Calculated properties

r²SCAN+rVV10 run on cesium rubidium calcium antimonide CsRbCa2Sb2 (P4mm) finished: energy above the convex hull = 4 meV/atom, cohesive energy per atom = 2.95 eV/atom, density ρ = 3.61 g/cm3, SOC-corrected formation energy = -1.008 eV/atom
r2SCAN run on magnesium gallium chromium selenide Mg3Ga2Cr12Se24 (I-4m2) finished: energy above the convex hull = 2 meV/atom, cohesive energy per atom = 3.69 eV/atom, density ρ = 5.05 g/cm3